Computed values

With r²SCAN, we obtain for A15 Mo3Re a cell volume (8 atoms) of 124.4 Å³ and a volume per atom of 15.55 Å³.
With r²SCAN+rVV10, we obtain for MgZnW2O8 [P2] a cell volume of 130.6 Å³ and a number of formula units Z of 1.
With r²SCAN, we obtain for NiAgPb4 [P4/mmm, no. 123] a cell volume of 155.1 Å³, a number of atoms in the cell of 6 and a volume per atom of 25.86 Å³.
With r²SCAN+rVV10, we obtain for CdZr2N2Cl4 [P63mc, no. 186] a cell volume of 350.6 Å³ and a number of atoms in the cell of 18.
With r²SCAN, we obtain for Li3CuNb4O12 [P1] a cell volume of 214.6 Å³, a number of formula units Z of 1 and a volume per atom of 10.73 Å³.
Calculations on Ba2Pt2In [C2/c, no. 15] with r²SCAN yield a cell volume (20 atoms) of 552.6 Å³ and a volume per atom of 27.63 Å³.
Calculations on Cr2GeTe3 [P21/m, no. 11] with r²SCAN+rVV10 yield a cell volume (72 atoms) of 1790 Å³.
Calculations on ZrSi3O8 [Fmm2, no. 42] with PBE yield a cell volume (Z = 4) of 1003 Å³.
With r²SCAN+rVV10, we obtain for Cs2LiScCl6 [P-3m1] a cell volume (Z = 1) of 273.7 Å³.
With vdW-DF-cx, we obtain for Ti2Nb [I4/mmm, no. 139] a cell volume of 100.7 Å³ and a number of atoms in the cell of 6.
Calculations on LaAsS [Pnma, no. 62] with r²SCAN yield a cell volume of 583.2 Å³ and a number of atoms in the cell of 24.
Calculations on Li2PdH4 [I4/mmm, no. 139] with LDA yield a cell volume (Z = 2) of 121.5 Å³.
With PET-OMat-S (machine-learned potential), we obtain for Hf3Co3Ni3In2Ga [Imm2, no. 44] a cell volume (Z = 2) of 357.3 Å³.
Calculations on MgTiSi2O7 [C2, no. 5] with SevenNet-0 (machine-learned potential) yield a cell volume (Z = 2) of 243.7 Å³.
Calculations on LaNiBN [P4/nmm, no. 129] with PBEsol yield a cell volume of 101.1 Å³ and a number of atoms in the cell of 8.
Calculations on LiYI4 [C2/m, no. 12] with r²SCAN+D3(BJ) yield a cell volume of 444.3 Å³ and a number of atoms in the cell of 12.
With rev-vdW-DF2, we obtain for Sn8TeO7 [Cm, no. 8] a cell volume (32 atoms) of 741.3 Å³.
Calculations on Ca2GdBiO6 [Fm-3m] with PBE+U yield a cell volume of 635.6 Å³, a number of atoms in the cell of 40 and a volume per atom of 15.89 Å³.
Calculations on KAgCdS2 [Cmme, no. 67] with HSEsol yield a cell volume (20 atoms) of 508.4 Å³.
Calculations on LaAs3O8 [Cm, no. 8] with MACE-MPA-0 (machine-learned potential) yield a cell volume of 328.9 Å³ and a number of formula units Z of 2.
With r²SCAN+D4, we obtain for PtI2 [R-3] a cell volume (hexagonal axes, 54 atoms) of 1792 Å³.
With r²SCAN+rVV10, we obtain for Tl2HgO2 [P21/c, no. 14] a cell volume (Z = 2) of 207.8 Å³ and a volume per atom of 20.78 Å³.
Calculations on Mo3SSe5 [P3m1] with LDA yield a cell volume (Z = 1) of 169.7 Å³.
Calculations on VPd3 [Pm-3m, no. 221] with SevenNet-l3i5 (machine-learned potential) (remark: not the ground state) yield a cell volume (4 atoms) of 59.61 Å³.